Computed values

Ca2Ni6As5 in No. 139; r²SCAN; CIELAB lightness L* 74; colour parameter a* -1; b* value 5; CIE 1976 a,b chroma 5
CaAg5Zn2 in No. 71; r²SCAN; CIELAB lightness L* 93; colour parameter a* 0.00; b* value 4; CIE 1976 a,b chroma 4
NiCu2 in No. 63; r²SCAN; CIELAB lightness L* 83; colour parameter a* 0.00; b* value 3; CIE 1976 a,b chroma 3
La2Ir4GaSb3 in No. 115; r²SCAN; CIELAB lightness L* 71; colour parameter a* 0.00; b* value -1; CIE 1976 a,b chroma 1
Au2InAlSe4 in I-4; r²SCAN+rVV10; CIELAB lightness L* 62; colour parameter a* 5; b* value 8; CIE 1976 a,b chroma 9
VRhIrZn in F-43m; r²SCAN; CIELAB lightness L* 80; colour parameter a* 3; b* value -4; CIE 1976 a,b chroma 5
Hf3NbRu4 in No. 47; r²SCAN; CIELAB lightness L* 77; colour parameter a* 0.00; b* value 0.00; CIE 1976 a,b chroma 0.00
Ca3GaAl3 in No. 12; r²SCAN; CIELAB lightness L* 79; colour parameter a* -1; b* value -2; CIE 1976 a,b chroma 2
Fe5Ga2Al in No. 139; r²SCAN; CIELAB lightness L* 76; colour parameter a* -2; b* value -2; CIE 1976 a,b chroma 3
Sc6Ru5Ag in No. 71; r²SCAN; CIELAB lightness L* 73; colour parameter a* 1; b* value 6; CIE 1976 a,b chroma 7
Ta5NbRu6 in No. 71; r²SCAN; CIELAB lightness L* 80; colour parameter a* 1; b* value -2; CIE 1976 a,b chroma 2
TaMoC in C2/m; r²SCAN; CIELAB lightness L* 77; colour parameter a* 1; b* value 4; CIE 1976 a,b chroma 4
La2ScPd3Ge4 in No. 115; r²SCAN; CIELAB lightness L* 74; colour parameter a* -1; b* value 0.00; CIE 1976 a,b chroma 1
CoPt3Bi8 in No. 10; r²SCAN+rVV10; CIELAB lightness L* 83; colour parameter a* -1; b* value -2; CIE 1976 a,b chroma 2
NiAgAl2 in No. 123; r²SCAN; CIELAB lightness L* 78; colour parameter a* 1; b* value -4; CIE 1976 a,b chroma 4
CoCrS2 in P-4m2; r²SCAN+rVV10; CIELAB lightness L* 64; colour parameter a* 0.00; b* value -8; CIE 1976 a,b chroma 8
La4Bi2SbTe in No. 10; r²SCAN+rVV10; CIELAB lightness L* 67; colour parameter a* 0.00; b* value 0.00; CIE 1976 a,b chroma 0.00
MgIn in Cm; r²SCAN; CIELAB lightness L* 95; colour parameter a* 0.00; b* value 0.00; CIE 1976 a,b chroma 0.00
CoPd2Ag in No. 166; r²SCAN; CIELAB lightness L* 81; colour parameter a* 1; b* value 1; CIE 1976 a,b chroma 2
La2SiTe in No. 166; r²SCAN+rVV10; CIELAB lightness L* 64; colour parameter a* -3; b* value -5; CIE 1976 a,b chroma 5
Sc5Sn2Si2 in No. 64; r²SCAN; CIELAB lightness L* 73; colour parameter a* 1; b* value 1; CIE 1976 a,b chroma 2
Fe2AlSi in No. 221; r²SCAN; CIELAB lightness L* 75; colour parameter a* -3; b* value 6; CIE 1976 a,b chroma 7
Ba2Ga2Al in C2/m; r²SCAN; CIELAB lightness L* 78; colour parameter a* -1; b* value -2; CIE 1976 a,b chroma 3
Sr2Ir4ZnSb3 in No. 115; r²SCAN; CIELAB lightness L* 78; colour parameter a* -1; b* value 8; CIE 1976 a,b chroma 8
Sr3Pd2Cu2Ge4 in No. 71; r²SCAN; CIELAB lightness L* 77; colour parameter a* -3; b* value 10; CIE 1976 a,b chroma 10
La2SnSe in No. 63; r²SCAN+rVV10; CIELAB lightness L* 67; colour parameter a* 2; b* value 0.00; CIE 1976 a,b chroma 2
MgIr2Si2 in I4/mmm; r²SCAN; CIELAB lightness L* 80; colour parameter a* -1; b* value 0.00; CIE 1976 a,b chroma 1
PdAu8In2 in No. 12; r²SCAN; CIELAB lightness L* 85; colour parameter a* 1; b* value 8; CIE 1976 a,b chroma 8
YScZn4 in F-43m; r²SCAN; CIELAB lightness L* 80; colour parameter a* 0.00; b* value 22; CIE 1976 a,b chroma 22
Sr2CuIO6 in No. 87; r²SCAN; CIELAB lightness L* 53; colour parameter a* -5; b* value 35; CIE 1976 a,b chroma 35
Y6Ru2Ag in No. 71; r²SCAN; CIELAB lightness L* 79; colour parameter a* -1; b* value 1; CIE 1976 a,b chroma 1
Ca4Pd3Bi8 in P-4m2; r²SCAN+rVV10; CIELAB lightness L* 86; colour parameter a* -4; b* value 19; CIE 1976 a,b chroma 20